DFT results

Crystal; Symmetry; Theory; Remark; Result
trigonal C₆Si₃Ta₂Ti; P3m1, #156; DFT-r2SCAN; -; "cell volume 144.7 Å³; number of atoms in the cell 12; volume per atom 12.06 Å³"
Ba2SrGe2; Pnma; DFT-r2SCAN; -; "cell volume 674.2 Å³; number of atoms in the cell 20"
orthorhombic rubidium sodium iron oxide (Rb₂NaFeO₃); Cmme, #67; r2SCAN+U; -; cell volume (28 atoms) 486.4 Å³
tetragonal CaZnGa₂Al intermetallic; I-4m2, #119; r2SCAN+SOC; -; "cell volume 190.8 Å³; number of formula units Z 2"
tetragonal strontium silver oxide (SrAg₂O₂); I4₁/amd, #141; MACE-MPA-0 (machine-learned potential); -; cell volume (20 atoms) 352.2 Å³
rhombohedral GeO₅Sr₃; R3m, #160; r2SCAN+rVV10; -; "cell volume (hexagonal axes) 409.9 Å³; number of atoms in the cell 27"
D024 ZrPt3; P63/mmc; r2SCAN+rVV10; -; cell volume (Z = 4) 257.8 Å³
NiVO4; Cmcm; r2SCAN+U; -; "cell volume 267.8 Å³; number of atoms in the cell 24"
monoclinic AsBi₃Sb₂Y₆; C2, #5; DFT-r2SCAN; -; "cell volume 715.9 Å³; number of formula units Z 2"
rhombohedral titanium indium sulfide (Ti₂InS); R3m, #160; SevenNet-l3i5 (machine-learned potential); -; "cell volume (hexagonal axes, Z = 3) 212.5 Å³; volume per atom 17.71 Å³"
orthorhombic rhenium iron silicide (ReFe₂Si₃); Cmmm, #65; PET-OMat-S (machine-learned potential); -; "cell volume 172.0 Å³; number of formula units Z 2; volume per atom 14.33 Å³"
orthorhombic CePt intermetallic; Cmcm, #63; vdW-DF-cx; -; "cell volume 181.6 Å³; number of atoms in the cell 8"
trigonal Ge₃Si; P3m1, #156; GFN1-xTB (tight binding); -; "cell volume 189.1 Å³; number of atoms in the cell 8; volume per atom 23.64 Å³"
trigonal scandium tin carbide (Sc₉Sn₃C₂); P-3m1, #164; DFT-r2SCAN; -; "cell volume 278.3 Å³; number of formula units Z 1"
tetragonal cadmium mercury bromide (CdHgBr₄); P-4m2, #115; r2SCAN+rVV10; -; "cell volume 196.1 Å³; number of atoms in the cell 6"
triclinic AuCu₂In₄ intermetallic; P-1, #2; DFT-PBEsol; -; "cell volume 137.6 Å³; number of formula units Z 1"
C6H14N4O4Te2; P-1; SevenNet-l3i5+D3(BJ) (machine-learned potential); doubtful: it relaxed to a cell whose proportions differ from the given one's by over 8%; cell volume (Z = 1) 347.9 Å³
KLi2Sb; Fm-3m; DFT-PBEsol; -; "cell volume 362.2 Å³; number of formula units Z 4; volume per atom 22.64 Å³"
rhombohedral zinc bismuth bromide (Zn₂BiBr); R-3m, #166; DFT-r2SCAN; -; "cell volume (hexagonal axes) 298.0 Å³; number of atoms in the cell 12"
tetragonal Ti₃MnFe₂ intermetallic; P4/mmm, #123; DFT-r2SCAN; -; "cell volume (6 atoms) 77.48 Å³; volume per atom 12.91 Å³"
orthorhombic titanium niobium germanide (TiNb₂Ge₆); C222, #21; MACE-MPA-0 (machine-learned potential); -; "cell volume 292.7 Å³; number of formula units Z 2"
tetragonal lanthanum palladium phosphide (La₂Pd₅P₂); P4/mmm, #123; DFT-r2SCAN; -; "cell volume 163.4 Å³; number of atoms in the cell 9; volume per atom 18.16 Å³"
tetragonal strontium zinc iron oxide (Sr₃ZnFe₂O₆); P4/mmm, #123; r2SCAN+rVV10; -; "cell volume 162.2 Å³; number of formula units Z 1"
Sr2Pb; Pnma; DFT-r2SCAN; -; "cell volume 469.6 Å³; number of formula units Z 4"